Calculated properties

## La3SiN4F [Pnma]
DFT-r2SCAN results
electron effective mass: 1.60 m_e

## In2Se3 [R-3]
r2SCAN+rVV10 results
electron effective mass: 0.07 m_e
experiment: In2Se3 (phase not stated): electron mass 0.24 m_e

## CaGa2SSe3 [#1]
DFT-r2SCAN results
electron effective mass: 0.30 m_e

## Cu4O(PO4)2 [#62]
DFT-r2SCAN results
electron effective mass: 4.00 m_e

## La5AgS8 [#82], -0.8% isotropic strain within the (100) plane
DFT-HSE06 results
electron effective mass: 0.69 m_e

## Cd2SiSeS3 [#1]
MGGAC results
electron effective mass: 0.28 m_e

## Mg3Se2S [Pm]
MS1 results
electron effective mass: 0.25 m_e

## MgCl2, 2D sheet, both in-plane lattice constants changed by -0.5%
DFT (LDA) results
electron effective mass: 0.38 m_e

## Cs2CrVS4 [#70]
r2SCAN+rVV10 results
electron effective mass: 5.00 m_e

## LiCuZnHfS4 [#16], uniaxial strain ∥ [010]: +2%, transverse dimensions constant
DFT-r2SCAN results
electron effective mass: 0.53 m_e

## NiSeO4 [#31]
r2SCAN+U results
electron effective mass: 0.51 m_e

## Ac3LuO6 [#8]
DFT-r2SCAN results
electron effective mass: 0.36 m_e

## Na2AgAlP2 [#72]
DFT-r2SCAN results
electron effective mass: 0.20 m_e

## Pr(HPO3)(H2PO2)·2H2O [P212121]
r2SCAN+rVV10 results
electron effective mass: 1.90 m_e

## MgVO3 [#63]
DFT-r2SCAN results
electron effective mass: 2.34 m_e

## CaOCl [C2/m], sheet, 2 layers
HSE06+D3 results
electron effective mass: 0.81 m_e